Formula	Space group	System	Method	Remark	Result
Ag9Ge2O8(NO3)	P1	-	DFT-r2SCAN	-	electron effective mass 0.52 electron masses
SrRuRhP2	I-4m2	-	DFT-r2SCAN	-	reflectance (450 nm) 40 %; reflectance (550 nm) 43 %; reflectance (633 nm) 46 %; reflectance (650 nm) 47 %
Y4Se3S2	No. 12	-	r2SCAN+rVV10	-	mean Bader basin volume (Y) 15.3 Å³; mean Bader basin volume (Se) 33.6 Å³; mean Bader basin volume (S) 32.4 Å³
MnAu4	Immm	-	DFT-r2SCAN	-	permittivity at 633 nm (ε1) -3.8; permittivity at 633 nm (ε2) 14
Y4Bi2AsTe	No. 10	-	r2SCAN+rVV10	-	interband ε2 (0.5 eV) 2.5; interband ε2 (0.75 eV) 0.88; interband ε2 (1 eV) 3.1; interband ε2 (1.25 eV) 6.0; interband ε2 (1.5 eV) 7.1; interband ε2 (2 eV) 9.1
Ba12MgAg5	Immm	-	DFT-r2SCAN	-	energy above hull 10 meV/atom; cohesive energy 2.40 eV/atom; density 4.50 g/cm³
trigonal SiO2(01-11)/orthorhombic inverse perovskite Sr3SiO(010) interface	-	-	r2SCAN+rVV10	-	shortest distance across 1.61 Å
LiCaSb	No. 62	-	DFT-r2SCAN	-	static dielectric constant 16.7
Tl2V5O13	No. 107	-	r2SCAN+U	-	distance to the next valence band of its spin 1.78 eV
FeSi5	No. 140	(001)-plane biaxial strain: -1%	AM05	-	density of states within about 0.4 eV of the Fermi level 0.483 states/eV per atom
CaFeO3	No. 2	-	r2SCAN+U	-	electrons per atom (filled shells, Fe 3d) 5.7; band centre from the valence band top (filled shells, Fe 3d) -5.54 eV; electrons per atom (filled shells, O 2p) 5.1; band centre from the valence band top (filled shells, O 2p) -2.44 eV
beta-ThAs2	-	-	DFT-r2SCAN	-	mean Bader basin volume (Th) 21.4 Å³; mean Bader basin volume (As) 25.6 Å³
Fd-3m Ge(100) on P63/mmc WSe2(0001)	-	-	r2SCAN+rVV10	-	work of separation 0.394 J/m²; shortest distance across 2.98 Å; interface dipole 0.116 eV
ZrVPt6	No. 123	neutral vanadium-site vacancy, 32-atom supercell	DFT-r2SCAN	-	mean outward shift of the defect site's first shell of neighbours 0.001 Å; largest shift of a host atom 0.036 Å
hexagonal TaB2(0001)/cubic PdCu3(111) interface	-	-	r2SCAN+rVV10	-	work of separation 4.51 J/m²; shortest distance across 2.51 Å; contact potential 0.02 eV
Ac2SbH3	No. 12	-	DFT-r2SCAN	-	nearest neighbours (H–H) 2.34 Å; nearest neighbours (Ac–H) 2.43 Å; nearest neighbours (Ac–Sb) 3.38 Å
Cd4ZnTe5	R3m	-	r2SCAN+rVV10 and r2SCAN	signs depend on the cell's orientation	piezoelectric stress coefficient (e15) 0.04 C/m²; piezoelectric stress coefficient (e22) 0.03 C/m²; piezoelectric stress coefficient (e31) 0.05 C/m²; piezoelectric stress coefficient (e33) -0.07 C/m²
Ta3NbFe8	R3m	-	DFT-r2SCAN	-	field gradient Vzz (Nb) -0.01 ×10²¹ V/m²
ordered Ge0.5Si0.5O2	No. 65	sheared by +3% between the [001] and [100] axes	DFT-PBEsol	-	lowest optical phonon at the zone centre (negative if imaginary) 180.3 cm⁻¹; mean lattice thermal conductivity at 300 K 48.13 W/(m K); mean lattice thermal conductivity at 300 K with a single isotope of each element 50.43 W/(m K)
beta-TeO3	-	-	DFT-HSE06	-	electronic permittivity 4.26; refractive index 2.06; birefringence 0.083; reflectance below the gap 0.121; electronic polarisability 5.74 Å³ per formula unit
HfTcRhSn	F-43m	-	DFT-r2SCAN	-	nearest neighbours (Hf–Rh) 2.79 Å; nearest neighbours (Hf–Tc) 2.79 Å; nearest neighbours (Tc–Sn) 2.79 Å
Ba4Ag3Al	Pmm2	-	DFT-r2SCAN	-	field gradient Vzz (Al) -1.40 ×10²¹ V/m²; field gradient's asymmetry (Al) 0.95; quadrupole coupling size (Al) 4.97 MHz; highest NQR line (Al) 1.33 MHz
HfFeNiAl	No. 216	-	DFT-r2SCAN	-	nearest neighbours (Fe–Al) 2.62 Å; nearest neighbours (Hf–Fe) 2.62 Å; nearest neighbours (Hf–Ni) 2.62 Å
Ba2GaSnP	No. 11	at a temperature of 300 K	r2SCAN+rVV10	-	frequency below which heat is carried (50%) 39 cm-1; frequency below which heat is carried (90%) 79 cm-1
CaFeOS	P63mc	-	DFT-r2SCAN	has imaginary modes; without LO-TO splitting	highest zone-center phonon 670 cm⁻¹
Ti4Ga2C3	R-3m	-	DFT-r2SCAN	-	formation energy -0.82 eV per atom
CsEuO2	No. 194	-	DFT-r2SCAN	-	site moments (Eu) 6.02 μB; site moments (O) -0.11 μB
MgZnSnO4	No. 74	-	DFT-HSE06	-	computed band gap 3.94 eV
K3AgS2	R-3c	-	r2SCAN+rVV10	-	field gradient Vzz (S) 7.37 ×10²¹ V/m²; field gradient's asymmetry (S) 0.00; quadrupole coupling size (S) 12.4 MHz; highest NQR line (S) 6.18 MHz
GeSb4Se7	No. 164	-	DFT (LDA)	-	lowest optical phonon at the zone centre (negative if imaginary) 23.20 cm⁻¹
graphite (C)	No. 194	[1-100] axis strained by +2%, remaining dimensions unchanged	vdW-DF3-opt1	-	energy relative to the unstrained cell 10.66 meV/atom; uniaxial stress, positive in tension 20.40 GPa
CaAl2P2	No. 194	-	time-dependent r2SCAN	-	main peak of electron energy loss by TDDFT 15.9 eV